Calculated properties

| Crystal | Symmetry | System | Functional | Remark | Result | measured |
|---|---|---|---|---|---|---|
| Gd3GaO6 | Cmc2_1 | O 1s core-level photoemission, reference: IrO2, in space group 136 | r²SCAN | - | binding energy with respect to the top of the valence band 527.83 eV; XPS binding energy shift -2.17 eV; core-level binding energy shift due to initial-state effects -3.69 eV; final-state contribution to the core-level shift 1.52 eV | - |
| CaTa2O4 | Pmm2 | - | r²SCAN | - | E_form -2.90 eV per atom | - |
| Sr2MnIrO6 | I4/m | - | r2SCAN+U | - | unsigned on-site spin magnetic moment (Mn, w/ SOC) 3.35 μB; unsigned on-site spin magnetic moment (Ir, w/ SOC) 0.72 μB; unsigned on-site spin magnetic moment (O, w/ SOC) 0.11 μB | - |
| Nb15Al3Sn2 | P4_2/m | (100) surface plane | r²SCAN | - | specific surface energy 2.04 J/m2 | - |
| D03-ordered Fe3Al | - | uniaxially strained by +0.75% along [110] | HSEsol | - | calculated E_gap 0.00 eV | unstrained Fe3Al (Fm-3m): band gap 0 eV (metallic, no gap) |
| RbTaMoO6 | Imma | - | r2SCAN shifted to the HSE06 gap | - | refractive index in the long-wavelength limit 2.23; electronic contribution to the dielectric constant 4.99; n(589 nm) 2.37; long-wavelength birefringence 0.041; birefringence at a wavelength of 589 nm 0.062; V-number 12 | - |
| LiVO2 | Fd-3m | face: (3 1 0) | r2SCAN, with faces that a learned potential relaxed and DFT didn't | - | 5 nm particle formation energy from slabs optimized with a machine learning potential rather than DFT -2.448 eV per atom | - |
| NbNiB4 | Cmmm | - | GGA-PBEsol | - | density of electronic states g(E) within roughly 0.4 eV on either side of the Fermi level 0.387 states/eV per atom; Voigt–Reuss–Hill shear modulus 138.8 GPa; E_VRH 356.8 GPa; Poisson's ratio (Voigt–Reuss–Hill average) 0.285; longitudinal sound speed in the polycrystalline material 8.447 km/s; transverse acoustic velocity vT in polycrystalline form 4.628 km/s | - |
| CrNi5 | P-62m | - | MEAM (force field) | - | atomic volume 11.1 A^3/atom | - |
| Cu2HgSiTe2Se2 | C2 | - | r2SCAN+rVV10 | - | closest Si–Se contact distance 2.31 Å; closest Cu–Se contact distance 2.40 Å; closest Si–Te contact distance 2.53 Å; closest Hg–Se contact distance 2.72 Å | - |
| Cu2Ga2SeS3 | C2 | - | r²SCAN | - | me* at 8° from the (100) plane normal 0.16 mₑ; effective electron mass in the b direction 0.17 mₑ; effective mass of electrons at an angle of 8° to the crystallographic c axis 0.17 mₑ | - |
| Hf2TiS6 | C2/m | - | HSE | - | electronic contribution to the dielectric constant 8.13; index of refraction 2.85; birefringence 0.880; below-bandgap Fresnel reflectance 0.231; electronic polarizability 32.4 Å³ per formula unit | - |
| LaYTe3 | Cmcm | - | HSE | - | atomic volume 33.8 A^3/atom | - |
| Sc4C2P | Cmcm | - | r²SCAN | - | avg. Bader charge (Sc) 1.62 e; avg. Bader charge (C) -2.22 e; avg. Bader charge (P) -1.95 e | - |
| LiMnI3 | C2/m | - | r2SCAN+U+rVV10 | - | unsigned on-site spin magnetic moment (Mn, w/ SOC) 4.50 μB | - |
| AgCuIn2S4 | R3m | - | ensemble Monte Carlo (on r2SCAN's valleys corrected by HSE06) | with imaginary phonons left out, with the atoms held under strain | MC-simulated electron mobility μn along the applied field 120 cm2/V·s; mean electron energy ⟨E⟩ (F = 100 kV/cm) 0.133 eV; electron ⟨v⟩ over the first 50 nm travelled at F = 100 kV/cm 0.91 10⁷ cm/s; v_drift (electrons, F = 100 kV/cm) 0.91 10⁷ cm/s | - |